Simulation summary

formula; symmetry; theory; dip position in the reflection spectrum [nm]; reflectance at the dip [%]
Ta3NbC4; Cmmm; r2SCAN; 420; 29
CuCoIrS4; Imma; r2SCAN; 440; 33
ScPTe; Pmmn; r2SCAN+rVV10; 560; 32
BaZn2In2; I4/mmm; r2SCAN; 520; 52
Ca2Zn2In; Cmmm; r2SCAN; 460; 44
ZrMnFeP2; I-4m2; r2SCAN; 510; 39
NbSn; P213; r2SCAN; 480; 43
BaCa2MgAu4; R-3m; r2SCAN; 470; 43